Computed values

compound; space group; functional; result
Rb3NaIrO4; C2/c; r2SCAN meta-GGA; "Néel transition temperature 12 K; mean-field ordering temperature 17 K; Θ_CW -17 K; energy width of the spin-wave spectrum 3.1 meV; max. magnon speed 2.1 km s⁻¹; smallest spin wave velocity 0.95 km s⁻¹"
Y4BiPSe2; P2/m, #10; r2SCAN+rVV10; electronic density of states N(E_F) with SO coupling 0.39 per eV per atom